Computed values

Q: What does rev-vdW-DF2 give for Ga substituting for Zn in Nb6WZn (space group I4/mmm) (1 in 4) (remark: doubtful: it includes the strain energy of another functional's geometry)?
A: The substitution energy is -0.57 eV.

Q: What does r2SCAN give for La3Ni7Zn2 (space group R-3m)?
A: The Re εr at 633 nm wavelength is -4.1 and the imaginary part of the dielectric constant at a wavelength of 633 nm is 21.

Task: estimate the r2SCAN result for KMgBO3 (space group C2/c).
Answer: lowest optical phonon frequency at Γ (imaginary shown as negative) 99.66 cm-1, ⟨ε∞⟩ 2.661 and orientationally averaged refractive index in the long-wavelength limit 1.631

Q: What does PET-OMat-S (machine-learned potential) give for MgRuIn (space group Pmmm)?
A: The shear modulus (VRH average) is 40.15 GPa, the E_VRH is 103.3 GPa, the Poisson's ratio (Hill) is 0.287, the polycrystalline P-wave velocity is 4.603 km s⁻¹, the shear sound speed (polycrystalline) is 2.516 km s⁻¹ and the Debye temperature from elastic constants is 303.0 K.

Task: estimate the PET-OMAD-S (machine-learned potential) result for Cd2SnSe2S2 (space group Fmm2).
Answer: E_form -0.47 eV per atom

Q: What does r2SCAN give for CrPd5Cu2 (space group I4/mmm) (remark: not the ground state)?
A: The total magnetic moment per atom is 0.40 μB/atom.

Q: What does r2SCAN+U give for Pu3O5N (space group C2/c)?
A: The N local moment is -0.47 Bohr magnetons.

Task: estimate the r2SCAN result for amorphous Al0.5La0.5O1.09N0.27 on 4H-SiC (remark: a learned potential made the glass).
Answer: ρ (insulator) 4.87 g/cm3 and high-frequency dielectric constant of the insulator 3.90

Task: estimate the r2SCAN result for LaScPt2 (space group Amm2).
Answer: electronic density of states N(EF) with SO coupling 0.59 per eV per atom and binding energy per atom relative to free atoms (SOC included) 5.70 eV per atom

Task: estimate the r2SCAN+rVV10 result for ordered Sr0.25Ca0.75Br2 (space group R-3m).
Answer: energy above the hull (EAH) 20 meV atom⁻¹, cohesive energy (E_coh) 4.01 eV per atom and density 3.52 g/cm3

Task: estimate the r2SCAN result for Hf2TaNbSiGe (space group C2/c).
Answer: E_form -0.69 eV per atom

Q: What does r2SCAN give for Be2SnSiP4 (space group I-4)?
A: The fixed-lattice el-ph contribution to dE_g/dT at 300 K is -0.23 meV/K, the fixed-lattice el-ph contribution to ΔEg(ZPR) is -78 meV and the explicit electron-phonon contribution to the Eg shift at 300 K (zero-point plus thermal) is -117 meV.

Q: What does HSE06 give for NaTl3Be2F8 (space group P-3m1)?
A: The calculated minimum vertical gap between the valence and conduction bands is 5.33 eV, the bandgap calculated with spin–orbit coupling (SOC) is 5.05 eV and the calculated minimum vertical band gap in the presence of SOC is 5.12 eV.

Task: estimate the r2SCAN result for TaNb3C4 (space group Cmmm).
Answer: mean net atomic charge of Ta from Bader analysis 2.03 e, mean net atomic charge of Nb from Bader analysis 1.84 e and mean net atomic charge of C from Bader analysis -1.89 e

Task: estimate the r2SCAN+rVV10 result for a tetragonal Zr3GeO8 (101)/cubic KHgF3 (110) stack.
Answer: ideal work of separation (W_sep) 1.75 J m⁻² and d_min (film–substrate) 2.04 angstrom

Q: What does r2SCAN give for a (0 1 0)-oriented surface of Bi11MnO11(SO3)6F (space group P1) (remark: may be polar)?
A: The γ_surf is 0.45 J m⁻².